Simulation summary

According to r2SCAN+rVV10, amorphous Bi2O3/Nb2O5-doped TeO2 (9.5 mol% Bi2O3 and 8.9 mol% Nb2O5) (remark: a learned potential made the glass) has an isochoric specific heat capacity from harmonic phonons at 500 K of 0.404 J/(g K) and an isochoric specific heat capacity from harmonic phonons at 600 K of 0.416 J/(g K).

At the HSE06 level, H_i-O_i in Si shows a total spin moment for q = +1 of 0 μB and a total spin moment for q = -1 of 0 μB.

At the WC level, the point defect Cd_i^{0} in Lu-Pt-Cd compound Lu4PtCd (F-43m, cubic) (24-atom supercell, referenced to the pure elements) (remark: doubtful: it includes the strain energy of another functional's geometry) shows a formation enthalpy of 1.03 eV.

According to r2SCAN with HSE06 band edges, Si on P's site in CdSiP2 (I-42d) has a ZPL position for electron capture by a center of charge 0 of 1.19 eV, a structural relaxation energy after a defect of charge 0 captures an electron of 0.17 eV, a mean phonon energy of the q → q − 1 electron-capture transition with q = 0 of 35 meV, a lower-bound Huang-Rhys factor for capture of an electron by the defect with charge 0 of 4.9, a classical activation energy for non-radiative electron capture by a centre of charge 0 of 1.54 eV and a PL peak position for radiative electron capture by the 0 charge state of 1.02 eV.

At the r2SCAN+U level, Ba2MnTiO6 (Fm-3m) shows a highest nuclear quadrupole resonance frequency of oxygen of 1.65 MHz.

At the r2SCAN level, Y5Sn2Si2 (yttrium tin silicide) (Cmce, orthorhombic) shows a free-carrier plasma energy without interband screening of 2.31 eV, a minimum principal-axis bare plasma energy ħω_p,min of 1.47 eV, a lowest plasmon frequency of 14.12 eV, a solar absorptance of an opaque sample of 52 %, a luminous transmittance of a 10 nm thick film of 35 % and a hyperbolic bandwidth of 0.00 eV.

According to r2SCAN+rVV10, bismuth selenide (0001) (R-3m) with a zinc selenide (110) (F-43m) overlayer, lattice match 2 has a W_sep of 0.199 J/m^2, a shortest film–substrate distance of 3.37 Å and a dipole potential step across the interface of -0.0351 eV.

At the r2SCAN level, TaZnAl2 (I4/mmm) shows a bulk modulus of 142 GPa.

At the r2SCAN+rVV10 level, molybdenum diboride (10-14) (R-3m) with a molybdenum mononitride (10-11) (P63mc) overlayer shows a W_sep of 3.74 J/m^2, a shortest film–substrate distance of 2.09 Å and a Φ(film) − Φ(substrate) of -0.909 eV.

According to HSE06, MnFe2CoNi (Fmm2) (+1% uniaxial strain along [010]) has a theoretical Eg of 0.00 eV.

At the r2SCAN+rVV10 shifted to the HSE06 gap level, TlPbNpBr6 (Cc) shows a refractive index along the c axis at 589 nm of 2.03, a na(589 nm) of 2.13 and a RI at 589 nm (along b) of 2.15.

At the r2SCAN level, the Mg-Pd-Ag compound Mg8Pd2Ag (Cm, monoclinic) shows a mean Bader atomic volume of magnesium of 7.8 Å3, a mean Bader atomic volume of palladium of 50.4 Å3 and a mean Bader atomic volume of silver of 46.9 Å3.